{"compound": "(100) VTe4 surface", "space_group": "P4/mcc", "system": "terminated by Te over Te and V, from the bulk band edges", "method": "r2SCAN+rVV10", "surface EA [eV]": 4.48}
{"compound": "RbKIn2Pb2", "space_group": "P4mm", "method": "HSE06 hybrid DFT", "calculated energy band gap [eV]": 0.00}
{"compound": "ThAu2P2", "space_group": "P-3m1", "method": "r2SCAN meta-GGA", "enthalpy of formation [eV per atom]": -0.75}
{"compound": "Ba2GeSe4", "space_group": "P2_1/m", "system": "electrons as charge carriers", "method": "HSE06 with spin–orbit coupling", "thermoelectric power (TEP) at 600 K with doping of 1e+18 per cubic centimetre [μV K⁻¹]": -563, "thermoelectric power (TEP) at 600 K with doping of 1e+19 per cubic centimetre [μV K⁻¹]": -367, "thermoelectric power (TEP) at 600 K with doping of 1e+20 per cubic centimetre [μV K⁻¹]": -190, "thermoelectric power (TEP) at 600 K with doping of 1e+21 per cubic centimetre [μV K⁻¹]": -48}
{"compound": "Zr4Ta3", "space_group": "I4/mmm", "method": "r2SCAN meta-GGA", "real part of the dielectric function at 633 nm": -7.1, "dielectric loss factor ε″ at 633 nm wavelength": 12}
{"compound": "Mg2ZnBN3", "space_group": "P6_3/mmc", "system": "absolute temperature 600 K", "method": "r2SCAN meta-GGA", "Λ_median of heat-carrying phonons [nm]": 16, "median group speed of heat-conducting phonon modes [km s⁻¹]": 3.5, "median lifetime of heat-carrying phonons [ps]": 4.8}
{"compound": "MoTe2 (molybdenum ditelluride)", "space_group": "P-6m2", "method": "TASK", "reciprocal of the direction-averaged inverse hole effective mass [mₑ]": 1.569}
{"compound": "Hf3Nb2Ga3", "space_group": "P63/mcm", "system": "(10-11) surface, ending in half a plane of Hf over Ga", "method": "r2SCAN meta-GGA", "E_vac − EF [eV]": 3.73}
{"compound": "(10-11) Cu3Sn surface", "space_group": "P6_3/mmc", "system": "terminated by 2 Cu over CuSn", "method": "r2SCAN meta-GGA", "outward relaxation of surface Cu atoms relative to the slab center [Å]": -0.29}
{"compound": "Ba3As2P4O16", "space_group": "C2/c", "system": "As_{i}, at the chemical potential limit most favorable to the defect", "method": "r2SCAN with HSE06 band edges", "remark": "further charges may be stable", "energy of formation for net charge +3 with the electron chemical potential at the VBM [eV]": -4.35, "energy of formation for net charge +2 with the electron chemical potential at the VBM [eV]": -1.91, "energy of formation for net charge +1 with the electron chemical potential at the VBM [eV]": 0.55, "energy of formation for net charge 0 with the electron chemical potential at the VBM [eV]": 3.31, "energy of formation for net charge -1 with the electron chemical potential at the VBM [eV]": 6.56, "energy of formation for net charge -2 with the electron chemical potential at the VBM [eV]": 10.67}
{"compound": "Cd2Te3Br4", "space_group": "P-3m1", "method": "r2SCAN+D4", "K0 [GPa]": 19}
{"compound": "Ga2BAs3O12", "space_group": "P6_3/m", "method": "r2SCANh, of the electrons alone, at long wavelengths", "optical anisotropy Δn": 0.021, "refractive index n": 1.730}
{"compound": "Mg2TiTaN4", "space_group": "P2/m", "method": "SevenNet-0 (machine-learned potential)", "mean atomic volume [Å³/atom]": 10.3}
{"compound": "single-layer InSe contacted by ZrSiSe", "method": "r2SCAN+rVV10", "rigid work of separation [J m-2]": 0.283, "interlayer distance [Å]": 3.24, "contact work function [eV]": 4.87, "VL shift on addition of the two-dimensional layer [eV]": 0.0155}
{"compound": "Tl2NiPd3Se6", "space_group": "P-3m1", "method": "r2SCAN meta-GGA", "Tl-site Vzz [×10²¹ V/m²]": -15.6, "Tl quadrupolar asymmetry parameter ηQ": 0.00, "Ni-site Vzz [×10²¹ V/m²]": 0.39, "Ni quadrupolar asymmetry parameter ηQ": 0.00, "abs(CQ) for Ni [MHz]": 1.53, "highest-frequency Ni NQR line [MHz]": 0.767}
{"compound": "MgP2", "space_group": "Cmce", "system": "hole transport", "method": "r2SCAN with spin–orbit coupling", "remark": "The undoped crystal's own electrons and holes change the coefficient by 10 μV/K or more up to 10¹⁸ per cm³ at 900 K, and the second set's often at heavier doping and lower temperature too. Those values hang on the gap, and on giving electrons and holes the same relaxation time. r2SCAN usually makes a gap too narrow. HSE06 gives these bands a gap of 1.30 eV", "thermoelectric power (TEP) at room temperature with doping of 1e+18 per cubic centimetre [μV K⁻¹]": 477, "thermoelectric power (TEP) at room temperature with doping of 1e+19 per cubic centimetre [μV K⁻¹]": 282, "thermoelectric power (TEP) at room temperature with doping of 1e+20 per cubic centimetre [μV K⁻¹]": 114}
{"compound": "β-potassium silanide", "space_group": "Pnma", "system": "compare: mixture", "method": "BEEF-vdW", "remark": "relaxed again to a volume 9% larger than its try's", "formation energy calculated with the BEEF-vdW functional [eV per atom]": -0.144, "BEEF-vdW ensemble spread in E_form [eV per atom]": 0.093, "ensemble spread of the energy of decomposition into competing phases [meV per atom]": 21, "share of ensemble functionals that energetically favor it over the mixture of competing phases [%]": 23}
{"compound": "Sr3Si2As4", "space_group": "C2/c", "system": "hole transport", "method": "r2SCAN with spin–orbit coupling", "remark": "The undoped crystal's own electrons and holes change the coefficient by 10 μV/K or more up to 10¹⁸ per cm³ at 900 K, and the second set's often at heavier doping and lower temperature too. Those values hang on the gap, and on giving electrons and holes the same relaxation time. r2SCAN usually makes a gap too narrow. HSE06 gives these bands a gap of 1.47 eV", "thermoelectric power (TEP) at room temperature with doping of 1e+18 per cubic centimetre [μV K⁻¹]": 501, "thermoelectric power (TEP) at room temperature with doping of 1e+19 per cubic centimetre [μV K⁻¹]": 313, "thermoelectric power (TEP) at room temperature with doping of 1e+20 per cubic centimetre [μV K⁻¹]": 175, "thermoelectric power (TEP) at room temperature with doping of 1e+21 per cubic centimetre [μV K⁻¹]": 64}
{"compound": "Sc3Ni2Ag", "space_group": "P4/mmm", "system": "cell parameters taken from Sc3Pd2Ag", "method": "MACE-MPA-0 (machine-learned potential)", "K0 [GPa]": 64}
{"compound": "amorphous Ge24S50Te26", "method": "r2SCAN+rVV10", "remark": "a learned potential made the glass; its conductivities tend to be high", "minimum thermal conductivity at room temperature (Cahill-Pohl model) [W m⁻¹ K⁻¹]": 0.27, "Cahill-Pohl minimum thermal conductivity at high temperature [W m⁻¹ K⁻¹]": 0.28, "longitudinal sound velocity [km s⁻¹]": 2.33, "transverse acoustic velocity [km s⁻¹]": 1.29}
{"compound": "(001) Ba2Ge2Te5 surface", "space_group": "Pna2_1", "system": "terminated by half a plane of Te over Te and Ge, from the bulk band edges", "method": "r2SCAN+rVV10", "surface EA [eV]": 4.61}
{"compound": "PbLaS2F", "space_group": "P4/nmm", "method": "WC", "remark": "doubtful: the gap is so narrow that the bands may be crossed or inverted", "calculated energy band gap [eV]": 0.04}
{"compound": "Ca2MgCu3As4", "space_group": "P-4m2", "system": "Zn_{Cu} (4-fold site), substitution level 1/12", "method": "GGA-PBEsol", "remark": "doubtful", "substitution energy E_sub [eV]": 0.19}
{"compound": "K3Mn2Cl2F5", "space_group": "I4/mmm", "method": "r2SCAN+U", "maximum local spin magnetic moment μ_spin within a sphere [Bohr magnetons]": 4.20}